Calculated properties

crystal, symmetry, theory, result
K2CaBr4, I4/mmm, PET-OMat-S (machine-learned potential), volume of the conventional unit cell (Z = 2) 545.2 Å³
MgCd₂S₃, Immm, r2SCAN meta-GGA, cell volume 234.0 Å³; number of atoms in the cell 12
Ba₅Bi₂Te₂, R3, r²SCAN+rVV10, "unit cell volume (hexagonal axes, 81 atoms) 3468 Å³; volume per atom 42.81 Å³"
Ag₂HgGeSeTe₃, Cm, r2SCAN meta-GGA, unit cell volume (Z = 2) 490.9 Å³
CaRhIrGe2, I-4m2, r2SCAN meta-GGA, unit cell volume (10 atoms) 179.0 Å³
SnSi₃, P4̄m2, GGA-PBEsol, unit cell volume 92.91 Å³; number of atoms in the cell 4
Cu₅InO₄, P2/c, r2SCAN meta-GGA, unit cell volume 1024 Å³; number of atoms in the cell 80
Ra₂VS₄, P2₁/m, r²SCAN+rVV10, cell volume V 399.1 Å³; number of formula units Z 2; volume per atom 28.51 Å³
1T-TaS₂, -, optB88-vdW, unit cell volume (3 atoms) 59.04 Å³; volume per atom 19.68 Å³
Pt₂Ti₃Si₄, P3m1, r²SCAN+rVV10, volume of the conventional unit cell 147.9 Å³; number of atoms in the cell 9
Sc₄In₃AlN₈, Pm, r2SCAN meta-GGA, unit cell volume 184.7 Å³; number of formula units Z 1
Cr, Im3̄m, DFT-LDA, unit cell volume 21.72 Å³; number of atoms in the cell 2
MgCoO₂, P2₁/m, r²SCAN+U, cell volume (16 atoms) 151.8 Å³
SiC, Imm2, GGA-PBE, unit cell volume (8 atoms) 91.25 Å³
2H-MoTe₂, P6₃/mmc, rev-vdW-DF2, volume of the unit cell 152.2 Å³; number of formula units Z 2
Zr₆NiGa₂, P6̄2m, OFR2, unit cell volume 175.5 Å³; number of atoms in the cell 9
Fe₂CoNiB₂, Fmm2, PET-OMat-S (machine-learned potential), unit cell volume 212.2 Å³; number of formula units Z 4
InBiS₂, P3m1, rev-vdW-DF2, unit cell volume (Z = 1) 146.8 Å³
ZnAs₂, P4₃2₁2, r2SCAN meta-GGA, unit cell volume 559.4 Å³; number of atoms in the cell 24
HgBe₂F₆, C2/c, r2SCAN meta-GGA, conventional cell volume 456.8 Å³; number of formula units Z 4; volume per atom 12.69 Å³
In₃PAs₂, P3m1, PET-OMAD-S (machine-learned potential), unit cell volume (Z = 1) 163.7 Å³
Na₃Pd₂Sb, Amm2, r2SCAN meta-GGA, volume of the unit cell 260.0 Å³; number of atoms in the cell 12
AlSb, F4̄3m, GGA-PBEsol, unit cell volume 234.7 Å³; number of formula units Z 4
PbCa₂CuSi₂O₈, P3̄m1, LDA+U, volume of the conventional unit cell (Z = 1) 162.7 Å³